Within HSE06, LuScAu2O6 in P2/m is found to have a cell volume V of 134.0 Å³ and a number of formula units Z of 1.
Within optB88-vdW, S2 Sn1 Zn1 in C2, no. 5 is found to have a unit cell volume of 190.3 Å³ and a number of atoms in the cell of 8.
Within PBE, Au2 Pd3 in Immm, no. 71 is found to have a conventional cell volume of 163.2 Å³, a number of formula units Z of 2 and a volume per atom of 16.32 Å³.
Within MACE-MPA-0 (machine-learned potential), Mg4 S5 Zn1 in C2/m, no. 12 is found to have a unit cell volume of 350.1 Å³, a number of formula units Z of 2 and a volume per atom of 17.50 Å³.
ordered Sc0.5Al0.5N in P3m1, no. 156 was studied in PBE, where its unit cell volume (4 atoms) equals 50.33 Å³.
S2 W1 in P6_3/mmc, no. 194 was studied in PBE, where its unit-cell volume equals 130.9 Å³ and its number of formula units Z equals 2.
Bi2 Ni2 P2 Pd2 Zr3 in Pm, no. 6 was studied in PBEsol, where its volume of the conventional unit cell equals 196.5 Å³ and its number of atoms in the cell equals 11.
Within MACE-MPA-0 (machine-learned potential), LaTaSe4 in Cmc21 is found to have a conventional cell volume of 645.5 Å³ and a number of atoms in the cell of 24.